Simulation summary

r2SCAN gives VRuP in P-62m a resistivity times mean free path along worst axis of 34.3 ×10⁻¹⁶ Ω m².

r2SCAN+rVV10 shifted to the HSE06 gap gives C15H13MnN2O4 in P-1 a refractive index at 589 nm (at 39° from c) of 1.76, a refractive index at 589 nm (nearly perpendicular to the ac plane) of 2.04 and a refractive index at 589 nm (at 47° from a) of 2.12.

r2SCAN gives RhZn13 in C2/m, #12 an interband ε2 (3 eV) of 20 and an interband ε2 (5 eV) of 4.7.

r2SCAN gives Ga9Rh2Sr3 in Immm, #71 a shear modulus of 38.5 GPa, a Young's modulus of 93.4 GPa, a Poisson ratio of 0.21, a density of 6.41 g/cm³, a hydrostatic bulk modulus of 46.5 GPa and a universal anisotropy index of 1.3.